compound	symmetry	method	result
Ag4Au4Al	Cm	HSE	conventional cell volume 310.8 Å³; number of formula units Z 2
triclinic C$_{20}$H$_{16}$Cl$_{2}$N$_{4}$O$_{8}$Pt	No. 2	r2SCAN+rVV10	conventional cell volume (Z = 1) 508.5 Å³